Simulation summary

At the DFT (r2SCAN) level, BaPdZn3 (Pm-3m) shows a ⟨q_Bader⟩(Ba) of 1.22 e, a ⟨q_Bader⟩(Pd) of -1.06 e and a ⟨q_Bader⟩(Zn) of -0.06 e.
At the r²SCAN+rVV10 level, CsAg2SnCl8 (P-1) shows an electron effective mass me* along the b direction of 0.37 mₑ and an effective electron mass at 3° to the [10−1] direction of 2.4 mₑ.
At the r²SCAN+rVV10 level, a cubic Cs2TeBr6(111)/rhombohedral Bi2Te3(0001) junction shows a separation work of 0.22 J/m², a d_min (film–substrate) of 3.78 Å and an interface dipole barrier of -0.16 eV.
At the DFT (r2SCAN) level, Mn2Mo3Pt2Ni3 (P4/mmm) (+1% biaxial strain in the (110) plane) (remark: doubtful: the cell isn't fully relaxed) shows a magnetic moment per atom of 0.86 μ_B/atom.